{"compound": "Sr3TiNb4O15", "space_group": "#7", "method": "r²SCAN", "volume of the unit cell (46 atoms) [Å³]": 617.3}
{"compound": "TlAgHgO2", "space_group": "#15", "method": "r2SCAN+rVV10", "unit cell volume (Z = 4) [Å³]": 373.8}
{"compound": "Nb5TiN6", "space_group": "P-3m1", "method": "SevenNet-l3i5 (machine-learned potential)", "conventional cell volume (12 atoms) [Å³]": 130.0}
{"compound": "BaAu5", "space_group": "F-43m", "method": "HSE06", "unit-cell volume (Z = 4) [Å³]": 518.8, "volume per atom [Å³]": 21.62}
{"compound": "D019 Ni3In", "method": "r²SCAN", "volume of the unit cell (Z = 2) [Å³]": 101.5}
{"compound": "FrLaNb2O7", "space_group": "#123", "method": "r²SCAN", "unit-cell volume [Å³]": 175.3, "number of atoms in the cell": 11}
{"compound": "YRuO6Cl", "space_group": "#7", "method": "r2SCAN+rVV10", "conventional cell volume (36 atoms) [Å³]": 542.2}
{"compound": "Al3BN4", "space_group": "P3m1", "method": "PET-OMat-S (machine-learned potential)", "unit cell volume (Z = 1) [Å³]": 76.26, "volume per atom [Å³]": 9.533}
{"compound": "BiCuOTe", "space_group": "#129", "method": "HSE06", "volume of the conventional unit cell (8 atoms) [Å³]": 155.6}
{"compound": "Y2AsS", "space_group": "Pnma", "method": "r²SCAN", "cell volume (Z = 4) [Å³]": 379.8}
{"compound": "NiAs-type PtSn", "space_group": "P63/mmc", "method": "PET-OMAD-S (machine-learned potential)", "cell volume V [Å³]": 79.98, "number of atoms in the cell": 4}
{"compound": "TaI2Cl2", "space_group": "Immm", "method": "r2SCAN+rVV10", "volume of the conventional unit cell [Å³]": 602.6, "number of formula units Z": 4}
{"compound": "Zn2Ge3O8", "space_group": "#12", "method": "rigid-ion Morse (force field)", "conventional cell volume (Z = 2) [Å³]": 270.2}
{"compound": "Ag3AsSe3", "space_group": "#161", "method": "r²SCAN", "unit cell volume (hexagonal axes, Z = 6) [Å³]": 1004, "volume per atom [Å³]": 23.90}
{"compound": "KH3Se2", "space_group": "Cm", "method": "r²SCAN", "cell volume (Z = 2) [Å³]": 281.0}
{"compound": "Cd2HgZn3S6", "space_group": "P3m1", "method": "HSE06", "unit cell volume (Z = 1) [Å³]": 272.5, "volume per atom [Å³]": 22.71}
{"compound": "CaAcV2O6", "space_group": "#31", "method": "r²SCAN", "unit cell volume (Z = 2) [Å³]": 233.4, "volume per atom [Å³]": 11.67}
{"compound": "In3GaAs3Sb", "space_group": "#25", "method": "SCAN0", "unit cell volume (8 atoms) [Å³]": 220.8}
{"compound": "Ni3PtCu3", "space_group": "#160", "method": "SevenNet-l3i5 (machine-learned potential)", "unit-cell volume (hexagonal axes) [Å³]": 255.8, "number of formula units Z": 3}
{"compound": "TlGaSe2", "space_group": "#119", "method": "HSEsol", "cell volume V (Z = 2) [Å³]": 202.8}
{"compound": "TiCl3", "space_group": "#2", "method": "r2SCAN+rVV10", "unit cell volume [Å³]": 372.5, "number of atoms in the cell": 16}
{"compound": "Mg4CdO5", "space_group": "#87", "method": "PBE+D3(BJ)", "volume of the conventional unit cell (20 atoms) [Å³]": 210.2}
{"compound": "CoS", "space_group": "#194", "method": "PET-OMat-S (machine-learned potential)", "remark": "doubtful: it relaxed to a cell whose proportions differ from the given one's by over 8%", "cell volume [Å³]": 189.4, "number of atoms in the cell": 12}
{"compound": "K3NbO8", "space_group": "#121", "method": "MACE-MPA-0 (machine-learned potential)", "unit-cell volume (24 atoms) [Å³]": 391.1, "volume per atom [Å³]": 16.30}